Q: What does DFT-r2SCAN give for Rh4RuZr5 in P4/mmm?
A: The CIELAB lightness is 70, the CIELAB a* (+ red, − green) is 6, the CIELAB b* is 4 and the C*ab is 7.

Q: What does DFT-r2SCAN give for Na2S2O6 in P-31m?
A: The c-axis hole mass mh,c is 0.58 mₑ.

Q: What does DFT-r2SCAN give for YLa5N4 in C2/m?
A: The La–N nearest-neighbor distance is 2.43 angstrom and the Y–N nearest-neighbor distance is 2.48 angstrom.

Task: estimate the PET-OMAD-S+D3(BJ) (machine-learned potential) result for MgIn2SnO6 in R3 (+0.5% uniaxial strain along [1-100]).
Answer: volume per atom 11.8 Å^3/atom

Task: estimate the r2SCAN+rVV10 result for C14H20N2S2 in P2_1/c.
Answer: formation energy relative to the convex hull 125 meV per atom, atomisation energy per atom 4.57 eV/atom and density 1.36 g/cc

Q: What does r2SCAN with spin–orbit coupling give for holes in CdCs3Br5 in I4/mcm (remark: The holes are so heavy that they may hop rather than move in bands, which the calculation assumes)?
A: The thermopower at 300 K for a doping level of 1e+18 cm⁻³ is 734 μV/K, the thermopower at 300 K for a doping level of 1e+19 cm⁻³ is 536 μV/K, the thermopower at 300 K for a doping level of 1e+20 cm⁻³ is 339 μV/K and the thermopower at 300 K for a doping level of 1e+21 cm⁻³ is 140 μV/K.

Task: estimate the DFT-PBEsol result for neutral V_N in cubic Hf3N4 (28-atom cell, N-rich).
Answer: E_form 3.45 eV

Q: What does r2SCAN+rVV10 give for Mo4N3 in Imm2?
A: The volume per atom is 10.8 Å^3/atom.

Task: estimate the Meep, on PBEsol result for FeSi-type RhSi (gap: HSE06, wavelength: 365, period: 100, width: 30, height: 150).
Answer: wire-grid extinction ratio (ER) at λ = 365 nm 31.3 dB and pass-axis transmittance of the wire grid at 365 nm 65 %

Q: What does DFT-r2SCAN give for PuSrLiO5 in C2/c?
A: The Pu–O nearest-neighbor distance is 1.90 angstrom, the Li–O nearest-neighbor distance is 1.98 angstrom and the Sr–O nearest-neighbor distance is 2.44 angstrom.

Q: What does r2SCAN+rVV10 give for tetragonal ZnGeAs2(100) with a cubic GaP(100) overlayer, coincidence cell 3 (remark: not checked against measurements)?
A: The Ev(GaP) - Ev(ZnGeAs2) is -0.56 eV and the Ec(GaP) - Ec(ZnGeAs2) is 0.63 eV.

Task: estimate the DFT-r2SCAN result for the (0001) Fe3VScY surface in P6_3mc.
Answer: specific surface energy 1.84 J/m²

Task: estimate the DFT-r2SCAN result for ZnBa3O4 in R-3c (at 300 K).
Answer: wavenumber below which modes carry 50% of the heat in a polycrystal with 100 nm grains 53 cm^-1 and wavenumber below which modes carry 90% of the heat in a polycrystal with 100 nm grains 192 cm^-1

Task: estimate the r2SCAN+rVV10 result for SnInSr4N2 in Amm2.
Answer: indium 5s occupation number per atom 1.5, occupied In 5s band center relative to the Fermi level -5.05 eV, indium 5p occupation number per atom 2.2, occupied In 5p band center relative to the Fermi level -1.74 eV, tin 5s occupation number per atom 1.6 and occupied Sn 5s band center relative to the Fermi level -6.98 eV

Q: What does r2SCAN and HSE06 give for PdSnF6 in R-3?
A: The strongest infrared line wavenumber is 539 cm^-1, the intensity of the strongest infrared line is 809 km/mol, the combined IR intensity of all vibrational modes is 1974 km/mol and the maximum polar-mode LO frequency ωLO is 629 cm^-1.

Q: What does DFT-r2SCAN give for Pd4CoFe in C2/m?
A: The average partial charge on iron by Bader partitioning is 0.78 e, the average partial charge on cobalt by Bader partitioning is 0.47 e and the average partial charge on palladium by Bader partitioning is -0.31 e.

Q: What does r2SCAN+rVV10 give for AuBiSrTe3 in P2_1/m?
A: The occupied Te 5s band centre relative to the VBM is -11.19 eV, the tellurium 5p occupation number per atom is 4.7 and the occupied Te 5p band centre relative to the VBM is -2.65 eV.

Task: estimate the r2SCAN with HSE06 band edges result for Ho_Y in Y2Ba2O5 in C2/m (in the growth that favours it most).
Answer: formation energy ΔEf with the Fermi level at the center of the bandgap 0.13 eV

Task: estimate the DFT-r2SCAN result for Cu2ZnO4 in I41/a.
Answer: second-order elastic constant C16 12.5 GPa

Q: What does r2SCAN with HSE06 band edges give for Pb_Bi in Bi2Si3O9 in P6_3/m (in the growth that favours it most)?
A: The formation energy at the VBM for charge state +1 is 0.76 eV, the formation energy at the VBM for charge state 0 is 1.29 eV and the formation energy at the VBM for charge state -1 is 2.67 eV.

Task: estimate the DFT (LDA) result for CTe2 in Pa-3.
Answer: calculated minimum vertical band gap 0.930 eV

Task: estimate the DFT-HSE06 result for PaCr2RbO8 in C2/m.
Answer: calculated direct band gap 2.35 eV and calculated E_gap with SO coupling 2.00 eV

Task: estimate the r2SCAN+rVV10 result for C4H5LiO6 in P21.
Answer: me* (DOS) 11 mₑ, effective density of states at the conduction band edge at 300 K 9.3e+20 cm^-3, energy separation between the two lowest conduction bands 0.00 eV, hole mass 7.9 mₑ, DOS effective mass m*_DOS (holes) 13 mₑ and effective valence band density of states (300 K) 1.1e+21 cm^-3

Q: What does DFT-r2SCAN give for Y2Ge5 in Pmmn?
A: The absorption cross section per unit volume of a small sphere in water from 400 to 700 nm is 17 μm²/μm³ and the absorption cross section per unit volume of a small sphere in water from 700 to 1350 nm is 4.1 μm²/μm³.

As measured, GaCuTe2 (I-42d) has a formation enthalpy of -168.2 kJ/mol.
Q: What does HSE06, corrected for spin-orbit coupling give for chalcopyrite GaCuTe2?
A: The E_form is -0.42 eV/atom.

Q: What does DFT-r2SCAN give for Y5Fe2Ag in I4/mcm (remark: metallic, and in good metals electrons carry most of the heat)?
A: The Pugh's ratio B/G is 3.18, the speed of longitudinal sound waves is 3.78 km s⁻¹, the shear-wave speed cs is 1.78 km s⁻¹, the vm is 2.00 km s⁻¹, the Debye temperature TD is 203 K and the minimum lattice thermal conductivity is 0.47 W/(m K).

Q: What does MACE-MPA-0 (machine-learned potential) give for Sc6Zn2Cd3Si in Amm2?
A: The polycrystalline transverse sound velocity is 2.317 km s⁻¹ and the elastic-constant Debye temperature TD is 283.0 K.

Q: What does DFT-HSE06 give for Os2NaCs3O9 in P6_3/mmc?
A: The calculated Eg is 0.91 eV.

Task: estimate the DFT-r2SCAN result for Hf2ZrIrN in Cmcm.
Answer: E_form -1.30 eV/atom

Task: estimate the r2SCAN with spin–orbit coupling result for electrons in Al2MgSi2 in P-3m1 (remark: The undoped crystal's own electrons and holes change the coefficient by 10 μV/K or more up to 10²⁰ per cm³ at 300 K, up to 10²¹ at 600 K and up to 10²¹ at 900 K, and the second set's often at heavier doping and lower temperature too. Those values hang on the overlap, and on giving electrons and holes the same relaxation time. r2SCAN can close a real gap. HSE06 gives these bands no gap).
Answer: thermopower at 900 K for a doping level of 1e+18 cm⁻³ -39 μV/K, thermopower at 900 K for a doping level of 1e+19 cm⁻³ -40 μV/K, thermopower at 900 K for a doping level of 1e+20 cm⁻³ -44 μV/K and thermopower at 900 K for a doping level of 1e+21 cm⁻³ -70 μV/K

Task: estimate the PBE0 result for the (Ga_Zr–Ta_Zr) defect complex in m-ZrO2 (remark: some electrons of Ga_Zr–Ta_Zr(-3) may be the host's own).
Answer: ε(-/3-) − Ev 5.57 eV

Q: What does DFT-r2SCAN give for wurtz-stannite MnCu2SiSe4?
A: The volume per atom is 21.7 Å^3/atom.